Calculated properties

MoB2O6 [Ibam, orthorhombic] by r2SCAN → bulk modulus 63 GPa
ZrTiN [Pmmn, orthorhombic] by r2SCAN → bulk modulus 162 GPa